Computed values

amorphous Hf90Al10 oxide / r2SCAN+rVV10 (remark: a learned potential made the glass) / density 8.97 g/cm³
Fe<sub>0.77</sub>P<sub>0.16</sub>C<sub>0.07</sub> metallic glass / r2SCAN (remark: a learned potential made the glass) / density 7.11 g/cm³
Ti-Pd-Au compound TiPdAu<sub>3</sub> (No. 8) / LDA / density 15.94 g/cm³ / energy above competing phases -39 meV/atom / states at Fermi level 0.33 per eV per atom
tin molybdenum oxide Sn<sub>4</sub>MoO<sub>11</sub> (No. 2) / r2SCAN / density 6.47 g/cm³ / energy above competing phases 31 meV/atom / cohesive energy 5.01 eV/atom
Ti3Cd2B4 (Immm) / r2SCAN / density 6.25 g/cm³ / cohesive energy 5.23 eV/atom / states at Fermi level 0.299 per eV per atom
ruthenium boride Ru<sub>2</sub>B<sub>3</sub> (No. 194) / LDA / density 8.59 g/cm³ / energy above competing phases -33 meV/atom / states at Fermi level 0.19 per eV per atom [expt.: density 8.32 g/cm³ (hexagonal, theoretical density)]
strontium silver selenide SrAg<sub>2</sub>Se<sub>2</sub> (No. 164) / r2SCAN / density 6.167 g/cm³ / mean distance to the nearest neighbour 2.816 Å / lattice constant a 4.441 Å / lattice constant c 7.273 Å / mean distance from the Se site to its 4 nearest neighbours 2.759 Å
chromium oxide Cr<sub>6</sub>O<sub>11</sub> (No. 2) / r2SCAN+U / density 4.94 g/cm³ / energy above competing phases 12 meV/atom / states at Fermi level 0.28 per eV per atom
a-In<sub>0.7</sub>Zn<sub>0.3</sub>O<sub>1.35</sub> / r2SCAN+rVV10 (remark: a learned potential made the glass) / density 6.663 g/cm³ / Young's modulus 107.531 GPa / mean coordination of the cations 5.233 / mean bond length 2.117 Å / formation energy -1.716 eV/atom
La2PN4 (Pnma) / r2SCAN / density 6.15 g/cm³
iron trialuminide (No. 136) / r2SCAN / density 3.73 g/cm³ / energy above competing phases 19 meV/atom / cohesive energy 4.07 eV/atom [expt.: FeAl3 (C2/m): density 3.896 g/cm³]
tungsten titanium carbide W<sub>3</sub>TiC<sub>4</sub> (No. 35) / r2SCAN / density 12.86 g/cm³ / mean distance to the nearest neighbour 2.180 Å / lattice constant a 5.624 Å / lattice constant b 5.853 Å / lattice constant c 5.079 Å / mean distance from the Ti site to its 6 nearest neighbours 2.215 Å
mercury cadmium telluride HgCd<sub>3</sub>Te<sub>4</sub> (No. 215) / r2SCAN+rVV10 / density 6.28 g/cm³ / energy above competing phases 4 meV/atom / cohesive energy 2.25 eV/atom
SrCdO2 (Pnma) / r2SCAN / density 6.37 g/cm³ / energy above competing phases -7 meV/atom / cohesive energy 4.26 eV/atom
Ba5Ag2F12 (C2/m) / r2SCAN / density 4.96 g/cm³
Sc-Co-Be compound Sc<sub>2</sub>Co<sub>3</sub>Be (No. 166) / r2SCAN / density 5.67 g/cm³ / energy above competing phases 7 meV/atom / cohesive energy 4.61 eV/atom / states at Fermi level 0.59 per eV per atom
C15 PrFe2 (Fd-3m) / r2SCAN / density 7.82 g/cm³
Ni7Sn8 (P2/m) / r2SCAN / density 8.84 g/cm³ / energy above competing phases 15 meV/atom / cohesive energy 4.09 eV/atom / states at Fermi level 0.35 per eV per atom
amorphous Ni69La25P6 / r2SCAN (remark: a learned potential made the glass) / density 7.71 g/cm³
Mo<sub>0.52</sub>Ta<sub>0.36</sub>B<sub>0.12</sub> metallic glass / r2SCAN (remark: a learned potential made the glass) / density 12.219 g/cm³ / mean coordination 12.447 / mean bond length 2.848 Å / formation energy 0.091 eV/atom
Nb<sub>3</sub>TeIBr<sub>3</sub>Cl<sub>3</sub> (No. 156) / r2SCAN+rVV10 / density 4.91 g/cm³ / energy above competing phases -4 meV/atom / cohesive energy 4.20 eV/atom
a-Sn<sub>0.74</sub>Si<sub>0.1</sub>Al<sub>0.09</sub>W<sub>0.07</sub>O<sub>2.025</sub> / r2SCAN+rVV10 (remark: a learned potential made the glass) / density 5.82 g/cm³
TiCo<sub>2</sub>CuAlGa (No. 26), 2 + 2 superlattice / r2SCAN / density 7.297 g/cm³ / mean distance to the nearest neighbour 2.473 Å / lattice constant a 2.918 Å / lattice constant b 8.175 Å / lattice constant c 12.44 Å / mean distance from Al to its 14 nearest neighbours 2.691 Å
rhodium oxide Rh<sub>4</sub>O<sub>3</sub> (No. 137) / r2SCAN / density 9.12 g/cm³ / energy above competing phases 209 meV/atom / cohesive energy 4.76 eV/atom / states at Fermi level 0.87 per eV per atom